Calculated properties

compound & symmetry & functional & volume of the unit cell (Z = 2) [Å³] \\
\hline
CaLaZn & I4mm & r²SCAN & 183.8 \\